Crystal	Space group	Functional	Atomic volume [A^3/atom]
Sc3InYN5	Imm2	r2SCAN	12.3
TaRhAl2	P4/mmm	r2SCAN	14.8